First-principles data

crystal  symmetry  method  result
C6H4Br2  No. 14  r2SCAN+rVV10  shear modulus 5.3 GPa; Young's modulus 13.6 GPa; Poisson ratio 0.30; density 2.47 g/cm³; hydrostatic bulk modulus 10.8 GPa; universal anisotropy index 0.74
Nb2Si  No. 140  DFT-r2SCAN  shear modulus 107 GPa; Young's modulus 273 GPa; Poisson ratio 0.27; density 7.26 g/cm³; hydrostatic bulk modulus 200 GPa; universal anisotropy index 0.22
Mn4Pd2Cu2N  I4/mmm  DFT-r2SCAN  shear modulus 64 GPa; Young's modulus 167 GPa
Y3CSb  No. 63  DFT-r2SCAN  shear modulus 51.4 GPa; Young's modulus 127 GPa; Poisson ratio 0.24; density 5.62 g/cm³; hydrostatic bulk modulus 78.3 GPa; universal anisotropy index 0.40
wolframite WNiO4  -  r2SCAN+U  shear modulus 75 GPa; Young's modulus 196 GPa
ScNi2Al  Fm-3m  DFT-r2SCAN  shear modulus 66.8 GPa; Young's modulus 174 GPa; Poisson ratio 0.30; density 5.80 g/cm³; hydrostatic bulk modulus 145 GPa; universal anisotropy index 0.32
CdH10C8O12  No. 2  r2SCAN+rVV10  shear modulus 15.2 GPa; Young's modulus 39.3 GPa; Poisson ratio 0.29; density 2.33 g/cm³; hydrostatic bulk modulus 22.3 GPa; universal anisotropy index 5.3
Ti3Nb2Mn6Zn  P-1  DFT-r2SCAN  shear modulus 81 GPa; Young's modulus 191 GPa
NbZr  No. 129  DFT-r2SCAN  shear modulus 25.9 GPa; Young's modulus 72.3 GPa; Poisson ratio 0.40; density 7.43 g/cm³; hydrostatic bulk modulus 116 GPa; universal anisotropy index 2.5
AlNa2K3Ge2S8  No. 2  DFT-r2SCAN  shear modulus 9 GPa; Young's modulus 22 GPa
AlInCu  No. 129  DFT-r2SCAN  shear modulus 47.7 GPa; Young's modulus 121 GPa; Poisson ratio 0.27; density 6.27 g/cm³; hydrostatic bulk modulus 86.9 GPa; universal anisotropy index 0.07
GaZn6Ag5  No. 71  DFT-r2SCAN  shear modulus 22.4 GPa; Young's modulus 62.5 GPa; Poisson ratio 0.40; density 8.93 g/cm³; hydrostatic bulk modulus 99.3 GPa; universal anisotropy index 13
Ni2FeCa4C5  No. 12  DFT-r2SCAN  shear modulus 35.1 GPa; Young's modulus 92.0 GPa; Poisson ratio 0.31; density 3.43 g/cm³; hydrostatic bulk modulus 79.9 GPa; universal anisotropy index 2.8
Al7Te10  No. 155  r2SCAN+rVV10  shear modulus 16.8 GPa; Young's modulus 40.7 GPa; Poisson ratio 0.21; density 4.45 g/cm³; hydrostatic bulk modulus 23.3 GPa; universal anisotropy index 0.13
Zn17Er2  No. 166  DFT-r2SCAN  shear modulus 63.4 GPa; Young's modulus 156 GPa; Poisson ratio 0.23; density 8.27 g/cm³; hydrostatic bulk modulus 97.4 GPa; universal anisotropy index 0.03
SnPbP4N8  No. 160  r2SCAN+rVV10  shear modulus 63 GPa; Young's modulus 152 GPa